{"compound": "Ba4Bi2O9", "space_group": "#150", "method": "DFT-PBE", "total spin moment per formula unit [μB]": 0.00}
{"compound": "TiRhAs", "space_group": "#62", "method": "DFT-r2SCAN", "total spin moment per formula unit [μB]": 0.00}
{"compound": "TaNi2Cu", "space_group": "C2/m", "method": "DFT-r2SCAN", "total spin moment per formula unit [μB]": 0.00}
{"compound": "ScHfWReC4", "space_group": "#156", "method": "DFT-r2SCAN", "total spin moment per formula unit [μB]": 0.00}
{"compound": "BaSnRu2O6", "space_group": "Imm2", "method": "HSEsol", "remark": "another spin order may be lower", "total spin moment per formula unit [μB]": 3.98}
{"compound": "LuCoC2", "space_group": "#38", "method": "DFT-PBE", "total spin moment per formula unit [μB]": 0.00}
{"compound": "CdCr2Te4", "space_group": "Fd-3m", "method": "DFT-PBE", "total spin moment per formula unit [μB]": 6.00}
{"compound": "Ru2MoAl", "space_group": "#225", "method": "DFT-r2SCAN", "total spin moment per formula unit [μB]": 0.00}
{"compound": "NaAlTe2", "space_group": "I4/mcm", "method": "DFT-r2SCAN", "total spin moment per formula unit [μB]": 0.00}
{"compound": "SbB5As4O20", "space_group": "#82", "method": "r²SCAN+rVV10", "total spin moment per formula unit [μB]": 0.00}
{"compound": "FePtNi", "space_group": "#156", "method": "DFT-PBEsol", "remark": "another spin order may be lower", "total spin moment per formula unit [μB]": 3.78}
{"compound": "NaCl-type GdTe", "method": "DFT-r2SCAN", "total spin moment per formula unit [μB]": 0.00}
{"compound": "R-Nb2O5", "space_group": "C2/m", "method": "DFT-HSE06", "total spin moment per formula unit [μB]": 0.00}
{"compound": "Na5Li4Bi5S12", "space_group": "#156", "method": "r²SCAN+rVV10", "total spin moment per formula unit [μB]": 0.00}
{"compound": "BiBe31InTe31", "space_group": "#160", "method": "DFT-r2SCAN", "total spin moment per formula unit [μB]": 0.00}
{"compound": "Hf2CoNi2PtSi4", "space_group": "Cm", "method": "DFT-r2SCAN", "remark": "another spin order may be lower", "total spin moment per formula unit [μB]": 1.70}
{"compound": "Sc3P2", "space_group": "#62", "method": "DFT-r2SCAN", "remark": "the magnetic order is undecided", "total spin moment per formula unit [μB]": 0.87}
{"compound": "filled skutterudite LaRu4P12", "method": "HSE06+D3", "total spin moment per formula unit [μB]": 0.00}
{"compound": "Ruddlesden–Popper Sr2FeO3F", "method": "DFT-PBE", "remark": "other calculations of this phase find no net moment", "total spin moment per formula unit [μB]": 4.34}
{"compound": "Sc3InS6", "space_group": "#146", "method": "DFT-HSE06", "total spin moment per formula unit [μB]": 0.00}
{"compound": "PBr5", "space_group": "#129", "method": "r²SCAN+rVV10", "total spin moment per formula unit [μB]": 0.00}
{"compound": "Li3NbSe4", "space_group": "Pna21", "method": "r²SCAN+rVV10", "total spin moment per formula unit [μB]": 0.00}
{"compound": "InRh3O6", "space_group": "Cmmm", "method": "DFT-r2SCAN", "total spin moment per formula unit [μB]": 0.00}
{"compound": "CaTi2SnO6", "space_group": "#38", "method": "DFT-r2SCAN", "total spin moment per formula unit [μB]": 0.00}
{"compound": "PdSiSe", "space_group": "#29", "method": "DFT-r2SCAN", "total spin moment per formula unit [μB]": 0.00}
{"compound": "ZrCoSi", "space_group": "#129", "method": "DFT-r2SCAN", "total spin moment per formula unit [μB]": 0.00}
{"compound": "Li2Tl2GeTe4", "space_group": "#42", "method": "r²SCAN+rVV10", "total spin moment per formula unit [μB]": 0.00}
{"compound": "zinc-blende HgTe", "method": "r²SCAN+rVV10", "total spin moment per formula unit [μB]": 0.00}
{"compound": "CsY2Ru6Ge4As2", "space_group": "#139", "method": "DFT-r2SCAN", "total spin moment per formula unit [μB]": 0.00}
{"compound": "CrMn3Zn4", "space_group": "#123", "method": "DFT-PBE", "remark": "not the ground state", "total spin moment per formula unit [μB]": 11.44}
{"compound": "MnB4", "space_group": "#58", "method": "DFT-PBE", "total spin moment per formula unit [μB]": 0.00}
{"compound": "ScFe4Si2", "space_group": "P42/mnm", "method": "HISS", "remark": "another spin order may be lower", "total spin moment per formula unit [μB]": 10.31}